First-principles data

Ag3Ni3CrO8 (R-3m) by PBE+U -> conventional cell volume (hexagonal axes) 567.9 Å³, number of atoms in the cell 45, volume per atom 12.62 Å³
CaCu5 (P6/mmm) by DFT (PBE) -> conventional cell volume (Z = 1) 92.88 Å³
PtPdSi (F-43m) by DFT (PBE) -> conventional cell volume (Z = 4) 188.3 Å³
Nb4Au (Fmmm) by hybrid DFT (HSE06) -> conventional cell volume (Z = 4) 352.1 Å³
Gd2TiO2S3 (Pbam) by PBE+U -> conventional cell volume (Z = 2) 344.0 Å³
HfZr3H8 (I4/mmm) by DFT (r2SCAN) -> conventional cell volume 215.9 Å³, number of atoms in the cell 24
Ti3WCu4 (I4mm) by vdW-DF-cx -> conventional cell volume (16 atoms) 220.5 Å³, volume per atom 13.78 Å³
Mo3RuCN (C2) by DFT (r2SCAN) -> conventional cell volume 143.8 Å³, number of atoms in the cell 12
GaP (R-3m) by MS2 -> conventional cell volume (hexagonal axes, 12 atoms) 248.6 Å³, volume per atom 20.71 Å³
MgZnGe2As4 (Pc) by hybrid DFT (HSE06) -> conventional cell volume (16 atoms) 380.8 Å³
silver mercuric iodide (P2_1) by DFT (r2SCAN) -> conventional cell volume 544.2 Å³, number of formula units Z 2, volume per atom 38.87 Å³
HfMoGe (Pnma) by BEEF-vdW -> conventional cell volume 207.9 Å³, number of formula units Z 4